| formula | symmetry | case | functional | remark | result |
|---|---|---|---|---|---|
| monoclinic SnBrI3 | P2_1 | under 2 GPa | r²SCAN+D3(BJ) | doubtful | volume per atom 37.6 A^3/atom |
| orthorhombic WO3 | P2_12_12_1 | valence-band holes | r²SCAN with spin–orbit coupling | - | Seebeck coefficient at room temperature and a carrier concentration of 1e+18 cm⁻³ 710 μV K⁻¹; Seebeck coefficient at room temperature and a carrier concentration of 1e+19 cm⁻³ 512 μV K⁻¹; Seebeck coefficient at room temperature and a carrier concentration of 1e+20 cm⁻³ 315 μV K⁻¹; Seebeck coefficient at room temperature and a carrier concentration of 1e+21 cm⁻³ 132 μV K⁻¹ |
| CaMn2F6 | P-3m1 | double counting: following, bands: r2scan, kelvin: 600 | r²SCAN+DMFT at 600 K | - | magnetic-ion PDOS normalized to the total DOS at the poorer DMFT gap edge (0 when the gap is absent or determined by a wide band) 0.00 % |
| monoclinic ordered ZnSnSb0.5P1.5 | C2 | - | r2SCAN | - | computed band gap 0.66 eV |